Simulation summary

r2SCAN+rVV10 shifted to the HSE06 gap gives Tl2BaUCl8 (No. 47) a refractive index in the long-wavelength limit of 1.87, an ion-clamped dielectric constant of 3.49, a refractive index at 589 nm of 1.92, a zero-frequency electronic birefringence Δn(0) of 0.032, a birefringence at a wavelength of 589 nm of 0.030 and a direct absorption onset at α = 1 μm⁻¹ of 2.68 eV.
r2SCAN shifted to the HSE06 gap gives SnB5O7F3 (No. 36) a refractive index in the long-wavelength limit of 1.65, an ion-clamped dielectric constant of 2.72, a refractive index at 589 nm of 1.67, a zero-frequency electronic birefringence Δn(0) of 0.084, a birefringence at a wavelength of 589 nm of 0.088 and a νd of 46.
r2SCAN+rVV10 shifted to the HSE06 gap predicts that ordered Mg0.5Zn0.5Se (No. 62) has a refractive index in the long-wavelength limit of 2.13, an ion-clamped dielectric constant of 4.55, a refractive index at 589 nm of 2.23, a zero-frequency electronic birefringence Δn(0) of 0.073, a birefringence at a wavelength of 589 nm of 0.086 and a νd of 15.
r2SCAN+U shifted to the HSE06 gap predicts that ZnFeP2O7 (No. 14) has a refractive index in the long-wavelength limit of 1.71, an ion-clamped dielectric constant of 2.93, a refractive index at 589 nm of 1.73, a zero-frequency electronic birefringence Δn(0) of 0.032, a birefringence at a wavelength of 589 nm of 0.034 and a νd of 61.
r2SCAN shifted to the HSE06 gap gives Li2CdZnF6 (No. 146) a refractive index in the long-wavelength limit of 1.49, an ion-clamped dielectric constant of 2.21, a refractive index at 589 nm of 1.50, a zero-frequency electronic birefringence Δn(0) of 0.011, a birefringence at a wavelength of 589 nm of 0.011 and a νd of 83.
r2SCAN+rVV10 shifted to the HSE06 gap gives K6OTe2 (No. 164) a refractive index in the long-wavelength limit of 1.93, an ion-clamped dielectric constant of 3.74, a refractive index at 589 nm of 2.04, a zero-frequency electronic birefringence Δn(0) of 0.024, a birefringence at a wavelength of 589 nm of 0.033 and a direct absorption onset at α = 1 μm⁻¹ of 2.71 eV.
r2SCAN+rVV10 shifted to the HSE06 gap predicts that C6H7ClINO4 (No. 2) has a refractive index in the long-wavelength limit of 1.78, an ion-clamped dielectric constant of 3.18, a refractive index at 589 nm of 1.82, a zero-frequency electronic birefringence Δn(0) of 0.317, a birefringence at a wavelength of 589 nm of 0.355 and a νd of 27.
r2SCAN shifted to the HSE06 gap predicts that Ta3Sb(PO4)6 (No. 146) has a refractive index in the long-wavelength limit of 1.77, an ion-clamped dielectric constant of 3.15, a refractive index at 589 nm of 1.81, a zero-frequency electronic birefringence Δn(0) of 0.012, a birefringence at a wavelength of 589 nm of 0.014 and a νd of 25.
r2SCAN+U shifted to the HSE06 gap gives TlNiAsO4 (No. 148) a refractive index in the long-wavelength limit of 1.93, an ion-clamped dielectric constant of 3.73, a refractive index at 589 nm of 1.98, a zero-frequency electronic birefringence Δn(0) of 0.001, a birefringence at a wavelength of 589 nm of 0.002 and a νd of 26.
r2SCAN+rVV10 shifted to the HSE06 gap gives Y(OH)2I (No. 11) a refractive index in the long-wavelength limit of 2.04, an ion-clamped dielectric constant of 4.15, a refractive index at 589 nm of 2.09, a zero-frequency electronic birefringence Δn(0) of 0.115, a birefringence at a wavelength of 589 nm of 0.123 and a νd of 25.
r2SCAN shifted to the HSE06 gap gives Rb3LuV2O8 (P-3m1) a refractive index in the long-wavelength limit of 1.84, an ion-clamped dielectric constant of 3.38, a refractive index at 589 nm of 1.88, a zero-frequency electronic birefringence Δn(0) of 0.044, a birefringence at a wavelength of 589 nm of 0.046 and a νd of 30.
r2SCAN+rVV10 shifted to the HSE06 gap predicts that RbIrSe2 (P-3m1) has a refractive index in the long-wavelength limit of 2.87, an ion-clamped dielectric constant of 8.24, a refractive index at 589 nm of 3.33, a zero-frequency electronic birefringence Δn(0) of 0.493, a birefringence at a wavelength of 589 nm of 0.671 and a direct absorption onset at α = 1 μm⁻¹ of 2.22 eV.
When Bi2Se3 (R-3m) is measured, the electronic permittivity is 29 (in the basal plane). r2SCAN shifted to the HSE06 gap + SOC predicts that Bi2Se3 (P21/m) has a refractive index in the long-wavelength limit of 4.21, an ion-clamped dielectric constant of 17.7, a refractive index at 589 nm of 4.78, a zero-frequency electronic birefringence Δn(0) of 0.412, a birefringence at a wavelength of 589 nm of 0.282 and a direct absorption onset at α = 1 μm⁻¹ of 0.88 eV.
r2SCAN+U shifted to the HSE06 gap gives Mn3Cr(PO4)4 (Pm) a refractive index in the long-wavelength limit of 1.87, an ion-clamped dielectric constant of 3.51, a refractive index at 589 nm of 1.94, a zero-frequency electronic birefringence Δn(0) of 0.119, a birefringence at a wavelength of 589 nm of 0.151 and a νd of 14.
r2SCAN+rVV10 shifted to the HSE06 gap predicts that ZnS2O6·6H2O (No. 2) has a refractive index in the long-wavelength limit of 1.51, an ion-clamped dielectric constant of 2.28, a refractive index at 589 nm of 1.52, a zero-frequency electronic birefringence Δn(0) of 0.028, a birefringence at a wavelength of 589 nm of 0.026 and a νd of 65.
r2SCAN+U shifted to the HSE06 gap predicts that Ba2CaCoV2F14 (No. 15) has a refractive index in the long-wavelength limit of 1.54, an ion-clamped dielectric constant of 2.37, a refractive index at 589 nm of 1.55, a zero-frequency electronic birefringence Δn(0) of 0.019, a birefringence at a wavelength of 589 nm of 0.020 and a νd of 78.
r2SCAN+U shifted to the HSE06 gap predicts that Li5Mn2CrO8 (No. 12) has a refractive index in the long-wavelength limit of 2.17, an ion-clamped dielectric constant of 4.73, a refractive index at 589 nm of 2.27, a zero-frequency electronic birefringence Δn(0) of 0.216, a birefringence at a wavelength of 589 nm of 0.260 and a direct absorption onset at α = 1 μm⁻¹ of 3.12 eV.
r2SCAN shifted to the HSE06 gap predicts that Lu(SeO3)F (No. 14) has a refractive index in the long-wavelength limit of 1.88, an ion-clamped dielectric constant of 3.52, a refractive index at 589 nm of 1.90, a zero-frequency electronic birefringence Δn(0) of 0.153, a birefringence at a wavelength of 589 nm of 0.161 and a νd of 45.
r2SCAN+rVV10 shifted to the HSE06 gap gives Rb3KAg2P2 (No. 6) a refractive index in the long-wavelength limit of 2.49, an ion-clamped dielectric constant of 6.19, a refractive index at 589 nm of 3.03, a zero-frequency electronic birefringence Δn(0) of 0.396, a birefringence at a wavelength of 589 nm of 0.920 and a direct absorption onset at α = 1 μm⁻¹ of 2.15 eV.
r2SCAN+rVV10 shifted to the HSE06 gap gives K2SnCl4 (No. 65) a refractive index in the long-wavelength limit of 1.73, an ion-clamped dielectric constant of 3.01, a refractive index at 589 nm of 1.78, a zero-frequency electronic birefringence Δn(0) of 0.043, a birefringence at a wavelength of 589 nm of 0.047 and a νd of 20.
r2SCAN shifted to the HSE06 gap gives BaSn2O3 (C2/c) a refractive index in the long-wavelength limit of 2.30, an ion-clamped dielectric constant of 5.31, a refractive index at 589 nm of 2.66, a zero-frequency electronic birefringence Δn(0) of 0.146, a birefringence at a wavelength of 589 nm of 0.271 and a direct absorption onset at α = 1 μm⁻¹ of 2.19 eV.
r2SCAN+rVV10 shifted to the HSE06 gap predicts that C18H10Br2N2O4 (No. 14) has a refractive index in the long-wavelength limit of 2.05, an ion-clamped dielectric constant of 4.20, a refractive index at 589 nm of 2.27, a zero-frequency electronic birefringence Δn(0) of 0.491, a birefringence at a wavelength of 589 nm of 0.556 and a direct absorption onset at α = 1 μm⁻¹ of 2.06 eV.
r2SCAN+rVV10 shifted to the HSE06 gap gives Rb2MgBr4 (No. 139) a refractive index in the long-wavelength limit of 1.71, an ion-clamped dielectric constant of 2.92, a refractive index at 589 nm of 1.74, a zero-frequency electronic birefringence Δn(0) of 0.003, a birefringence at a wavelength of 589 nm of 0.003 and a νd of 36.
r2SCAN shifted to the HSE06 gap gives Fr2MgFe(CN)6 (No. 225) a refractive index in the long-wavelength limit of 1.77, an ion-clamped dielectric constant of 3.12, a refractive index at 589 nm of 1.79, a νd of 39, a direct absorption onset at α = 1 μm⁻¹ of 6.04 eV and a computed excess of the optical onset over the energy gap of 0.32 eV.
r2SCAN shifted to the HSE06 gap gives In2O(TeO3)2 (No. 15) a refractive index in the long-wavelength limit of 1.99, an ion-clamped dielectric constant of 3.96, a refractive index at 589 nm of 2.05, a zero-frequency electronic birefringence Δn(0) of 0.016, a birefringence at a wavelength of 589 nm of 0.022 and a νd of 24.
r2SCAN+U+rVV10 shifted to the HSE06 gap predicts that LiTl2VCl5 (No. 36) has a refractive index in the long-wavelength limit of 1.95, an ion-clamped dielectric constant of 3.81, a refractive index at 589 nm of 2.01, a zero-frequency electronic birefringence Δn(0) of 0.037, a birefringence at a wavelength of 589 nm of 0.048 and a νd of 23.
r2SCAN shifted to the HSE06 gap predicts that Ba4TiIrO8 (No. 65) has a refractive index in the long-wavelength limit of 2.23, an ion-clamped dielectric constant of 4.98, a refractive index at 589 nm of 2.34, a zero-frequency electronic birefringence Δn(0) of 0.033, a birefringence at a wavelength of 589 nm of 0.082 and a direct absorption onset at α = 1 μm⁻¹ of 1.77 eV.
r2SCAN+rVV10 shifted to the HSE06 gap gives ordered CsI0.375Br0.625 (No. 166) a refractive index in the long-wavelength limit of 1.66, an ion-clamped dielectric constant of 2.74, a refractive index at 589 nm of 1.68, a zero-frequency electronic birefringence Δn(0) of 0.002, a birefringence at a wavelength of 589 nm of 0.002 and a νd of 32.
r2SCAN shifted to the HSE06 gap gives Rb3IrH6 (No. 225) a refractive index in the long-wavelength limit of 1.81, an ion-clamped dielectric constant of 3.27, a refractive index at 589 nm of 1.85, a νd of 29, a direct absorption onset at α = 1 μm⁻¹ of 5.18 eV and a computed excess of the optical onset over the energy gap of 0.67 eV.
r2SCAN+rVV10 shifted to the HSE06 gap predicts that PrHIBr (No. 164) has a refractive index in the long-wavelength limit of 2.19, an ion-clamped dielectric constant of 4.80, a refractive index at 589 nm of 2.28, a zero-frequency electronic birefringence Δn(0) of 0.058, a birefringence at a wavelength of 589 nm of 0.073 and a νd of 19.
r2SCAN+rVV10 shifted to the HSE06 gap gives C12H18N2O4 (P21) a refractive index in the long-wavelength limit of 1.63, an ion-clamped dielectric constant of 2.66, a refractive index at 589 nm of 1.65, a zero-frequency electronic birefringence Δn(0) of 0.075, a birefringence at a wavelength of 589 nm of 0.082 and a νd of 51.
r2SCAN shifted to the HSE06 gap gives Fr2Al2As2O7 (Imm2) a refractive index in the long-wavelength limit of 1.72, an ion-clamped dielectric constant of 2.96, a refractive index at 589 nm of 1.75, a zero-frequency electronic birefringence Δn(0) of 0.044, a birefringence at a wavelength of 589 nm of 0.049 and a νd of 39.